DFT results

| Crystal | Space group | Case | Theory | Remark | Result |
|---|---|---|---|---|---|
| monoclinic Tl₄OIF | P2₁/m, monoclinic | - | r2SCAN+rVV10 | - | ΔHf -0.97 eV/atom |
| tetragonal CeB₂C₂ | P4/mbm, tetragonal | neutral vacant B site (Va_B), B-rich chemical potentials | r2SCAN | - | formation energy without structural relaxation 4.16 eV; Δμ_tot 0.0 Bohr magnetons |
| tetragonal ordered Zr₀.₈Ti₀.₂C (001) surface | I4/mmm, tetragonal | 11.5 Å thick layer | HSE06 | doubtful: it includes the strain energy of another functional's geometry | surface energy γ 1.72 J m-2 |
| fergusonite holmium orthoniobate | - | at a temperature of 600 K | r2SCAN | - | size of cubic forces relative to harmonic forces in per cent for classical thermal motion 20; 4ph percentage of the scattering rate of heat-carrying modes 14; percentage of lattice thermal conductivity from wave-like tunnelling 22 |
| Cs2Sr2PuO6 | C2/m | - | r2SCAN | - | abs(m_spin) on Pu (SOC) 1.91 Bohr magnetons; net spin moment μS from a spin-orbit calculation 1.87 μB per formula unit |
| KYGeS4 | P21 | (001) surface, ending in K over S, from the bulk band edges | HSE06 | - | surface ionization potential (IP) 4.72 eV |
| tetragonal Al₂ZnNi₂ | P4/mbm, tetragonal | - | r2SCAN | - | unscreened Drude ħω_p 4.92 eV; minimum Drude plasma frequency over polarization directions 4.80 eV; lowest plasmon energy 16.54 eV; Q_LSP (−ε′/ε″) at 633 nm 0.28; solar energy absorption of an opaque layer 40 %; visible light transmittance of a 10 nm film 20 % |
| cubic Al₃Pa | Pm3̄m, cubic | compare: structure | LDA | - | volume V calculated within the local density approximation (LDA) 19.08 Å³/atom; energy of formation ΔEf (DFT-LDA) -0.209 eV/atom |
| monoclinic Sn₃AsSe₆ | P2₁/m, monoclinic | - | r2SCAN+rVV10 | - | orbital-resolved DOS at EF for Sn 5s (eV⁻¹ per Sn atom) 0.26; orbital-resolved DOS at EF for Sn 5p (eV⁻¹ per Sn atom) 0.085; orbital-resolved DOS at EF for As 4s (eV⁻¹ per As atom) 0.056; orbital-resolved DOS at EF for As 4p (eV⁻¹ per As atom) 0.17; orbital-resolved DOS at EF for Se 4p (eV⁻¹ per Se atom) 0.29 |
| tetragonal Cu₂Nb | I4/mmm, tetragonal | - | MS2 | - | electronic density of states near the Fermi level (within about 0.2 eV) 0.729 states/eV per atom; mean Fermi speed 5.624 10⁵ m/s |
| Co4Ga13 | C2/m | - | r2SCAN | - | calculated bandgap 0.00 eV |
| tetragonal Y₂MgCBi | P4/mmm, tetragonal | - | r2SCAN | - | ⟨V_Bader⟩(Y) 16.7 Å^3; ⟨V_Bader⟩(Mg) 7.0 Å^3; ⟨V_Bader⟩(C) 23.3 Å^3; ⟨V_Bader⟩(Bi) 45.8 Å^3 |
| Ca2Ge2Bi | Cmmm | - | r2SCAN+rVV10 | - | orbital-resolved DOS at EF for Ca 3d (eV⁻¹ per Ca atom) 0.27; orbital-resolved DOS at EF for Ge 4s (eV⁻¹ per Ge atom) 0.046; orbital-resolved DOS at EF for Ge 4p (eV⁻¹ per Ge atom) 0.23; orbital-resolved DOS at EF for Bi 6s (eV⁻¹ per Bi atom) 0.024; orbital-resolved DOS at EF for Bi 6p (eV⁻¹ per Bi atom) 0.52 |
| PdCu3N | Pm-3m | - | r2SCAN with spin–orbit coupling | The undoped crystal's own electrons and holes change the coefficient by 10 μV/K or more up to 10²⁰ per cm³ at 300 K, up to 10²¹ at 600 K and up to 10²¹ at 900 K, and the second set's often at heavier doping and lower temperature too. Those values, of which some even have their sign reversed, hang on the overlap, and on giving electrons and holes the same relaxation time. r2SCAN can close a real gap. HSE06 gives these bands no gap | intrinsic S at T = 300 K (DOS scattering model) 17 uV/K; intrinsic S at T = 600 K (DOS scattering model) 11 uV/K; intrinsic S at T = 900 K (DOS scattering model) 1 uV/K |
| cubic Rh₃V | Pm3̄m, cubic | - | r2SCAN | - | K0 280 GPa |
| tetragonal Pt₅PdRh₄ | P4/mmm, tetragonal | - | r2SCAN | - | density of states at the Fermi level with spin-orbit coupling 1.40 per eV per atom |
| tetragonal ordered Ge₀.₅Si₀.₅S₂ | I4̄, tetragonal | As atom occupying a S lattice site (As_S) | r2SCAN, against HSE06's band edges | - | donor ionisation energy (EC − ED) 2.71 eV; acceptor charge transition level referenced to the VBM 2.28 eV; distance of the deepest charge transition level from the closer band edge 1.30 eV |
| tetragonal TiHf₂C₃ | I4/mmm, tetragonal | - | HSE06 | - | softest optical mode frequency at q = 0 (negative if unstable) 138.6 1/cm |
| orthorhombic Al₂Th₂C₃ (010) surface | Pnnm, orthorhombic | 11.5 Å thick layer | optPBE-vdW | doubtful: it includes the strain energy of another functional's geometry | surface energy γ 2.16 J m-2 |
| monoclinic hafnium(IV) oxide | P2₁/c, monoclinic | Sn–Ca complex (Sn_Hf–Ca_Hf) | HSE06 | some electrons of Ca_Hf–Sn_Hf(-4) may be the host's own | defect magnetic moment μ in the q = -4 state 0 Bohr magnetons |
| ZrWSi | Pnma | - | r2SCAN | - | G-modulus 115 GPa; E-modulus 288 GPa; negative ratio of transverse to axial strain 0.26; theoretical density 9.97 g/cm^3; incompressibility K 199 GPa; universal elastic anisotropy (AU) 0.66 |
| monoclinic YLaCa₂S₄ | P2/m, monoclinic | - | r2SCAN | - | stiffness matrix element C11 134 GPa; stiffness matrix element C12 38.4 GPa; stiffness matrix element C13 52.4 GPa; stiffness matrix element C22 133 GPa; stiffness matrix element C23 52.0 GPa; stiffness matrix element C33 118 GPa |
| monoclinic vanadium(V) sulfide (V₂S₅) | P2₁/m, monoclinic | (001) biaxial strain, ε = -0.5% | LDA | - | mean atomic volume 18.7 Å³/atom |
| TiRhIrCu | Pmmm | - | r2SCAN | - | Js 0.065 T; spin polarization at the Fermi level -27 % |
| Hf₃Si₂ in contact with Si(001), with interfacial Zn | - | - | r2SCAN | - | interface energy E_int 1.03 J m-2 |
| cubic Sc₅AgSe₈ | F4̄3m, cubic | at a temperature of 300 K | r2SCAN+rVV10 | - | frequency below which phonons contribute 50% of κL in 100 nm grains 40 1/cm; frequency below which phonons contribute 90% of κL in 100 nm grains 134 1/cm |
| rhombohedral RaGe₇P₁₂ | R3̄, rhombohedral | - | r2SCAN | - | ⟨V_Bader⟩(Ra) 32.5 Å^3; ⟨V_Bader⟩(Ge) 16.8 Å^3; ⟨V_Bader⟩(P) 24.3 Å^3 |
| VAu4 | C2/m | - | PET-OMat-S (machine-learned potential) | - | mean atomic volume 17.1 Å³/atom |
| Cs2TcO4 | Pnma | - | r2SCAN | - | average spin moment ms per Tc site including the moments it induces 1 Bohr magnetons |
| monoclinic SnBiBS₄ | P2₁, monoclinic | antisite Sn on the Bi sublattice (Sn_Bi) | r2SCAN+rVV10 with HSE06 band edges | further charges may be stable | no. of unpaired electrons for defect charge 0 1; no. of unpaired electrons for defect charge -1 0.00 |
| trigonal DyLi₃Sb₂ | P3̄m1, trigonal | Sn atom occupying a Sb lattice site (Sn_Sb), in the growth environment that most promotes this defect | r2SCAN with HSE06 band edges | further charges may be stable | ΔEf(q = -1) with the Fermi energy at the VBM 0.14 eV |
| tetragonal HfP₄S₁₂ | I4₁/a, tetragonal | - | r2SCAN | - | αe 2.06; polaron binding energy E_pol (electron) 80 meV; electron effective mass including polaronic renormalisation 3.8 m0; mean energy of the longitudinal polar phonons 38 meV |